| crystal | space group | method | remark | result |
|---|---|---|---|---|
| Mo2N | I41/amd | r2SCAN+rVV10 | - | unit cell volume 142.6 Å³; number of atoms in the cell 12 |
| CoPt3Cu8Al2 | Pm, no. 6 | hybrid DFT (HSE06) | doubtful | conventional cell volume 187.9 Å³; number of atoms in the cell 14 |
| CoNiSnSi | P4mm, no. 99 | DFT (PBE) | - | cell volume 57.76 Å³; number of atoms in the cell 4 |
| A15 Mo3Pt | Pm-3n, no. 223 | DFT (PBEsol) | - | volume of the conventional unit cell 121.9 Å³; number of atoms in the cell 8; volume per atom 15.24 Å³ |
| Mn4AsCl5 | I41/amd, no. 141 | r2SCAN+U | - | unit cell volume 888.0 Å³; number of atoms in the cell 40 |
| BaSrSn | P4/nmm, no. 129 | PET-OMat-S (machine-learned potential) | - | cell volume V 260.0 Å³; number of atoms in the cell 6 |
| ScAgAu3 | Cm, no. 8 | DFT (r2SCAN) | - | cell volume V 177.1 Å³; number of atoms in the cell 10; volume per atom 17.71 Å³ |
| Hf2Zr2Zn2In5 | Pm | PET-OMat-S (machine-learned potential) | - | cell volume (Z = 1) 231.4 Å³; volume per atom 21.04 Å³ |